Compound  Space group  Theory  Result
Sr2In6Sn  P-3m1  MACE-MPA-0 (machine-learned potential)  volume of the conventional unit cell 268.8 Å³; number of formula units Z 1; volume per atom 29.87 Å³
SrSnO2S  P4/mmm  PBEsol  volume of the conventional unit cell 85.02 Å³; number of atoms in the cell 5; volume per atom 17.00 Å³
LiMnGeO₄  Imma, no. 74  r2SCAN+U  volume of the unit cell (28 atoms) 283.9 Å³; volume per atom 10.14 Å³
LaFeGe3  I4mm  PBEsol  conventional cell volume 182.8 Å³; number of atoms in the cell 10
alpha-quartz SiO₂  P3₂21, no. 154  LDA  unit cell volume (Z = 3) 105.8 Å³
TiPt₂Al  P4/mmm, no. 123  PBEsol  unit cell volume 58.23 Å³; number of atoms in the cell 4
LaBi2O4I  P4mm  r2SCAN+rVV10  volume of the conventional unit cell (8 atoms) 157.5 Å³; volume per atom 19.69 Å³
PtLi3  Pmmm  HSE06  cell volume 57.99 Å³; number of formula units Z 1